Calculated properties

| Formula | Symmetry | Method | Remark | Result |
|---|---|---|---|---|
| CoFe2Ni | P4/mmm | BLYP | - | magnetic moment per formula unit 7.33 μB |
| Co4RuNi3Si3Ge | Pm, no. 6 | r2SCAN | another spin order may be lower | total spin moment 4.49 μB per formula unit |